compound  symmetry  theory  energy released on reaction with solid Cu [eV per Cu atom]  first-step mass gain due to Cu uptake [%]
ScTi9N9  P-1, no. 2  r²SCAN  0.00  0.0